Simulation summary

When K4Pu3HfTe8 [R-3m] is calculated with r2SCAN+rVV10, the occupation n_5s per Te atom is 1.7, the Te 5s-band center vs. EF (occupied states) is -11.42 eV, the occupation n_5p per Te atom is 4.7 and the Te 5p-band center vs. EF (occupied states) is -3.00 eV.

We ran r2SCAN on orthorhombic Sr2YGaS5 [Cmc21, no. 36] and found that its calculated energy gap of the non-polar reference is 0.50 eV.

When monoclinic SrAlVO5 [C2/c, no. 15] is calculated with r2SCAN shifted to the HSE06 gap, the n (λ = 589 nm, E at 34° to c) is 1.96, the principal refractive index at 589 nm (55° from a) is 2.04 and the index of refraction along b at a wavelength of 589 nm is 2.09.

Measurements on Ir2S3 (Pbcn) find a formation enthalpy of -56 kcal/mol, or -0.486 eV/atom (298 K). We ran r2SCAN on Ir2S3 [R-3c] and found that its formation energy is -0.51 eV atom⁻¹.

Measurements on SiB6 (Pnnm) find a band gap of 0.5 eV (approximate). When cubic SiB6 is calculated with B3LYP, the calculated band gap is 0.91 eV.

We ran r2SCAN on Mo3Rh2Pt2 [P-1] and found that its Fermi-level DOS including spin-orbit effects is 0.78 per eV per atom.

When cubic YWF6 [Fm-3m, no. 225] is calculated with r2SCAN, the DOS within ~0.2 eV of EF is 1.693 states/eV per atom.

We ran r2SCAN+rVV10 on triclinic C17H12FNO [P-1, no. 2] and found that its bulk elastic modulus is 12 GPa.

We ran r2SCAN+rVV10 on BaSnBi [Immm] and found that its electric field gradient (EFG) Vzz at bismuth nuclei is -64.2 ×10²¹ V/m², its EFG asymmetry parameter η at the Bi site is 0.05, its abs(CQ) for Bi is 655 MHz and its highest NQR transition frequency for Bi is 109 MHz.

When ZrGeO4 [I41/amd] is calculated with optPBE-vdW, the calculated lowest direct bandgap is 4.130 eV.

We ran r2SCAN on orthorhombic BaPd5Bi2 [Immm, no. 71] and found that its CIE L* is 77, its redness (a*) is 0.00, its CIELAB b* (+ yellow, − blue) is 6 and its C* (CIELAB color) is 6.

We ran PBEsol on tetragonal Mn3AuN [P-4m2, no. 115] and found that its bulk elastic modulus is 141 GPa.

When FrH2AsO4 [Fdd2] is calculated with r2SCAN, the electric field gradient (EFG) Vzz at arsenic nuclei is -9.72 ×10²¹ V/m², the EFG asymmetry parameter η at the As site is 0.58, the abs(CQ) for As is 73.1 MHz and the highest NQR transition frequency for As is 38.5 MHz.

We ran r2SCAN on CoSbS [Pca21] and found that its abs(CQ) for Sb is 484 MHz, its highest NQR transition frequency for Sb is 145 MHz, its electric field gradient (EFG) Vzz at sulfur nuclei is 4.47 ×10²¹ V/m², its EFG asymmetry parameter η at the S site is 0.30, its abs(CQ) for S is 7.50 MHz and its highest NQR transition frequency for S is 3.81 MHz.

We ran r2SCAN on orthorhombic Ni2IrCu [Cmmm, no. 65] and found that its modulus of rigidity (G) is 106 GPa, its modulus of elasticity in tension is 277 GPa, its Poisson's ratio σ is 0.31, its crystallographic density Dx is 13.1 g cm⁻³, its K is 239 GPa and its universal anisotropy factor AU is 0.82.

We ran r2SCAN on orthorhombic MgPdAuGa [Pmmm, no. 47] and found that its density of states at the Fermi level is 0.28 per eV per atom.

We ran WC on tetragonal Hg2Mg2Se3Te [P-4m2, no. 115] and found that its wavenumber of the lowest-lying optical phonon at the Brillouin zone centre (negative if imaginary) is 17.22 cm⁻¹.

When HfAuAl [F-43m] is calculated with r2SCAN, the largest linear electro-optic coefficient is 2.72 pm/V, the maximum n³r is 202 pm/V, the maximum electro-optic figure of merit n³r/ε (ε along the field) is 9.65 pm/V and the refractive index is 4.204.

When tetragonal ScAgO [P4/nmm, no. 129] is calculated with r2SCAN, the bulk elastic modulus is 85 GPa.

When rhombohedral Y4PdAu2Zn [R-3m, no. 166] (on the lattice of Y4PdCu2Zn) is calculated with PBEsol, the bulk elastic modulus is 113 GPa.

We ran r2SCAN on Ta6Mo2Rh [C2/m] (remark: metallic, and in good metals electrons carry most of the heat) and found that its K/μ is 2.15, its longitudinal elastic wave velocity (vl) is 5.02 km s⁻¹, its transverse wave speed cT is 2.69 km s⁻¹, its average sound velocity is 3.01 km s⁻¹, its Debye temperature (ΘD) is 349 K and its minimum lattice contribution to the thermal conductivity is 0.88 W/mK.

We ran r2SCAN + spin-orbit coupling on p-type transport in monoclinic Na3Ga(HPO4)(PO4)(OH) [C2/m, no. 12] (remark: The holes are so heavy that they may hop rather than move in bands, which the calculation assumes) and found that its thermopower at 600 K for a doping level of 1e+18 cm⁻³ is 767 μV/K, its thermopower at 600 K for a doping level of 1e+19 cm⁻³ is 569 μV/K, its thermopower at 600 K for a doping level of 1e+20 cm⁻³ is 370 μV/K and its thermopower at 600 K for a doping level of 1e+21 cm⁻³ is 167 μV/K.

When PaAs [Fm-3m] is calculated with r2SCAN+rVV10, the total magnetic moment per atom is 0.00 μ_B/atom.

We ran r2SCAN on rhombohedral CeMgPN [R-3m, no. 166] and found that its convex hull distance ΔE_hull is 55 meV/atom, its cohesive energy is 4.79 eV atom⁻¹ and its crystallographic density Dx is 4.70 g cm⁻³.